DFT results

WC predicts that ZrCo₅ in #65 (remark: doubtful: it includes the strain energy of another functional's geometry) has an energy relative to the F-43m structure of 70.12 meV/atom.
LAK gives CsNO3 in P31 a formation energy of -1.10 eV per atom. In experiments on it, the formation enthalpy is -118.11 kcal/mol (298 K).
DFT (r2SCAN) predicts that Ba₆RhCuAu₂ in #146 has a plasma frequency of 1.61 eV, a rms Fermi velocity of 2.89 ×10⁵ m/s, a resistivity times mean free path of 58.9 ×10⁻¹⁶ Ω m², a lowest plasma frequency of 1.51 eV, a highest plasma frequency of 1.80 eV and a resistivity times mean free path along best axis of 50.1 ×10⁻¹⁶ Ω m².
r2SCAN with HSE06 band edges gives the MoNi₄–InAlAs₂(110) interface (remark: this method failed its lab check) an electron barrier of 0.50 eV and a hole barrier of 0.86 eV.